Computed values

DFT (r2SCAN) run on ErNb6Sn5 (R-3m) finished: energy above hull = 0.0 meV/atom, states at Fermi level = 0.39 per eV per atom, unenhanced Sommerfeld coefficient = 11.0 mJ/(mol K²), density = 8.75 g/cm³
DFT (r2SCAN) run on Ba8Ag2Au (C2/m) finished: energy above hull = 28 meV/atom, cohesive energy = 2.54 eV/atom, states at Fermi level = 0.84 per eV per atom, unenhanced Sommerfeld coefficient = 21.8 mJ/(mol K²), density = 4.38 g/cm³, formation energy with spin-orbit coupling = -0.228 eV/atom
DFT (r2SCAN) run on HoCo2In (Pmma) finished: energy above hull = 4 meV/atom, states at Fermi level = 0.54 per eV per atom, unenhanced Sommerfeld coefficient = 5.04 mJ/(mol K²), density = 9.25 g/cm³, net moment without 4f moments = 0.00 μB per formula unit
DFT (r2SCAN) run on Dy3InN (Pm-3m) finished: energy above hull = 0.0 meV/atom, states at Fermi level = 0.36 per eV per atom, unenhanced Sommerfeld coefficient = 4.25 mJ/(mol K²), density = 9.30 g/cm³
DFT (r2SCAN) run on V4Ir2CN (P-3m1) finished: energy above hull = 25 meV/atom, cohesive energy = 6.45 eV/atom, states at Fermi level = 0.52 per eV per atom, unenhanced Sommerfeld coefficient = 9.76 mJ/(mol K²), density = 11.29 g/cm³, formation energy with spin-orbit coupling = -0.782 eV/atom
DFT (r2SCAN) run on Pa2TeS (R-3m) finished: energy above hull = 38 meV/atom, cohesive energy = 5.75 eV/atom, states at Fermi level = 1.23 per eV per atom, unenhanced Sommerfeld coefficient = 11.56 mJ/(mol K²), density = 10.41 g/cm³, formation energy with spin-orbit coupling = -1.275 eV/atom
DFT (r2SCAN) run on CrMnNi4Sn2 (R-3m) finished: energy above hull = 47 meV/atom, cohesive energy = 4.14 eV/atom, states at Fermi level = 0.56 per eV per atom, unenhanced Sommerfeld coefficient = 10.56 mJ/(mol K²), density = 8.80 g/cm³, formation energy with spin-orbit coupling = -0.159 eV/atom
r²SCAN+rVV10 run on CuIn2Se3S (P1) finished: energy above hull = 70 meV/atom, cohesive energy = 3.45 eV/atom, states at Fermi level = 0.73 per eV per atom, unenhanced Sommerfeld coefficient = 12.04 mJ/(mol K²), density = 5.34 g/cm³
DFT (r2SCAN) run on ScZnGa4 (Immm) finished: energy above hull = 63 meV/atom, cohesive energy = 3.09 eV/atom, states at Fermi level = 0.28 per eV per atom, unenhanced Sommerfeld coefficient = 3.96 mJ/(mol K²), density = 6.36 g/cm³
DFT (r2SCAN) run on ScMn2B2 (I4/mmm) finished: energy above hull = 53 meV/atom, cohesive energy = 5.06 eV/atom, states at Fermi level = 0.39 per eV per atom, unenhanced Sommerfeld coefficient = 4.60 mJ/(mol K²), density = 5.33 g/cm³
DFT (r2SCAN) run on ZrTi2Ni2Pd2As4 (Pm) finished: energy above hull = 34 meV/atom, cohesive energy = 4.79 eV/atom, states at Fermi level = 0.18 per eV per atom, unenhanced Sommerfeld coefficient = 4.6 mJ/(mol K²), density = 7.67 g/cm³
r²SCAN+rVV10 run on BaCuBi2 (Cmcm) finished: energy above hull = 73 meV/atom, cohesive energy = 3.40 eV/atom, states at Fermi level = 0.34 per eV per atom, unenhanced Sommerfeld coefficient = 3.20 mJ/(mol K²), density = 8.60 g/cm³, formation energy with spin-orbit coupling = -0.530 eV/atom
DFT (r2SCAN) run on Ni3Ir3Ga2 (Pmmm) finished: energy above hull = 48 meV/atom, cohesive energy = 5.33 eV/atom, states at Fermi level = 0.57 per eV per atom, unenhanced Sommerfeld coefficient = 10.64 mJ/(mol K²), density = 14.55 g/cm³, formation energy with spin-orbit coupling = -0.194 eV/atom
DFT (r2SCAN) run on La2NiRhSi4 (Amm2) finished: energy above hull = 51 meV/atom, cohesive energy = 5.44 eV/atom, states at Fermi level = 0.50 per eV per atom, unenhanced Sommerfeld coefficient = 9.44 mJ/(mol K²), density = 6.16 g/cm³
DFT (r2SCAN) run on Pd3GeBi2 (Cmc21) finished: energy above hull = 40 meV/atom, cohesive energy = 3.79 eV/atom, states at Fermi level = 0.31 per eV per atom, unenhanced Sommerfeld coefficient = 4.38 mJ/(mol K²), density = 11.03 g/cm³, formation energy with spin-orbit coupling = -0.289 eV/atom
DFT (r2SCAN) run on Sr2Rh5Si4 (Fmmm) finished: energy above hull = 49 meV/atom, cohesive energy = 5.42 eV/atom, states at Fermi level = 0.47 per eV per atom, unenhanced Sommerfeld coefficient = 12.2 mJ/(mol K²), density = 6.79 g/cm³